Simulation summary

TeS2 (space group P-3m1) / r2SCAN+rVV10 / magnetic moment 0.00 μ_B/atom
Ru2Ag2Co (space group R3m), spins parallel / WC / magnetic moment 0.32 μ_B/atom
rock-salt SrS (space group Fm-3m) / r2SCAN+rVV10 / magnetic moment 0.00 μ_B/atom
Mn4Co11Ge5 (space group No. 87) / r²SCAN / magnetic moment 1.35 μ_B/atom
FeCo2NiPd (space group No. 2), P-1 atomic arrangement with 60% mixed pairs / GGA-PBEsol / magnetic moment 1.39 μ_B/atom
AcGe3 (space group No. 166) / r²SCAN / magnetic moment 0.00 μ_B/atom
Ba5Nb3O13 (space group No. 176) / GGA-PBEsol / magnetic moment 0.00 μ_B/atom
InGaTeO6 (space group P321) / HSEsol / magnetic moment 0.00 μ_B/atom
YMn2GeSi (space group No. 107) / r²SCAN / magnetic moment 0.96 μ_B/atom
In6ReO12 (space group No. 148) / HSE / magnetic moment 0.00 μ_B/atom
Ba2CdO3 (space group No. 36) / r²SCAN / magnetic moment 0.00 μ_B/atom
Co5Ni2 (space group No. 12) / r²SCAN / magnetic moment 1.51 μ_B/atom